DFT results

Sb$_{18}$As$_8$Te$_{47}$Se$_{27}$ glass was studied in r2SCAN+rVV10 (remark: a learned potential made the glass), where its mean Born effective charge of arsenic equals 1.77 e, its mean Born effective charge of antimony equals 3.28 e, its mean Born effective charge of selenium equals -2.01 e and its mean Born effective charge of tellurium equals -0.42 e. monoclinic GeIn$_2$Te$_6$ (space group C2/c) was studied in r2SCAN+rVV10, where its energy separation between the two highest valence bands equals 0.10 eV. tetragonal Au$_2$O$_4$Sr (space group I4$_1$/a) was studied in HSE06, where its calculated E$_g$ equals 3.28 eV. Within r2SCAN+U, Cr2(PO4)I (space group P21/c) is found to have a mean force-constant self-term for Cr of 180 N/m, a mean force-constant self-term for P of 985 N/m, a mean force-constant self-term for O of 353 N/m and a mean force-constant self-term for I of 60 N/m. Within r2SCAN+rVV10+SOC, ZrTi2C (space group Cmmm) is found to have a N(E) within ~0.2 eV of E$_F$ of 0.773 states/eV per atom and an avg. Fermi velocity v$_F$ of 3.032 10⁵ m/s. O on the F site (O$_{\mathrm{F}}$) in rhombohedral AuFO (space group R-3) was studied in r2SCAN with HSE06 band edges, where its number of unpaired electrons in the 0 charge state equals 1. Within r²SCAN, inverse Heusler Fe$_2$GeRu is found to have an electronic density of states at the Fermi level N(E$_F$) of 0.57 per eV per atom. Within HSE12s, kesterite-type copper zinc germanium sulfide is found to have a mean atomic volume of 19.0 Å³ per atom. Within HSE06+SOC, tetragonal In$_3$Rh (space group P4$_2$/mnm) is found to have a thermoelectric power of the undoped crystal at 300 K with density-of-states scattering of -8 μV K⁻¹, a thermoelectric power of the undoped crystal at 600 K with density-of-states scattering of -15 μV K⁻¹ and a thermoelectric power of the undoped crystal at 900 K with density-of-states scattering of -18 μV K⁻¹. Within r²SCAN, monoclinic Ca$_2$O$_6$RhSr (space group P2$_1$/c) is found to have an electron mass parallel to the c-axis of 3.4 m_0 and an effective electron mass in the b direction of 5.3 m_0. Within r2SCAN and r2SCAN+rVV10, AgBiO2 (space group P21/m) is found to have a largest ω$_{LO}$ among the polar modes of 627 1/cm. Within r²SCAN, a neutral O vacancy (site 2 of 2) in Zr4O (space group R-3) (30-atom cell, Zr-rich) is found to have a defect formation energy of 0.04 eV. orthorhombic Be$_3$Cu$_4$Sc$_2$ (space group Fmmm) was studied in r²SCAN, where its imaginary part of the dielectric constant due to interband transitions at 3 eV equals 12 and its imaginary part of the dielectric constant due to interband transitions at 5 eV equals 7.4. AgPN2 (space group I-42d) was studied in r²SCAN, where its mean force-constant self-term for Ag equals 71 N/m, its mean force-constant self-term for P equals 666 N/m and its mean force-constant self-term for N equals 394 N/m. monoclinic BiEuFO$_2$ (space group P2$_1$/m) was studied in r²SCAN, where its closest Bi–O contact distance equals 2.12 Å, its closest Eu–O contact distance equals 2.39 Å and its closest Eu–F contact distance equals 2.46 Å. Within r²SCAN, hexagonal O$_9$Rh$_2$Se$_3$ (space group P6$_3$/m) (temp. 600 K) is found to have a lattice thermal conductivity κ$_L$ of 3.3 W/(m·K), a phonon thermal conductivity of the isotopically pure crystal of 3.3 W/(m·K), a lattice thermal conductivity κ$_L$ for 100 nm grains of 2.3 W/(m·K), a thermal diffusivity of the lattice of 1.2 mm²/s, a volumetric heat capacity at constant volume of 2.66 MJ/(m³ K) and an anharmonic phonon linewidth as a percentage of phonon frequency (weighted by heat capacity) of 4.2.